CuPt-ordered In2AsP, (11-20)-oriented surface, In2AsP termination above In2AsP
functional: r2SCAN+rVV10
surface energy: 0.8 J/m²

trigonal LiSiAsO5 (P321, #150)
functional: r2SCAN
net magnetic moment: 0.0 μB per atom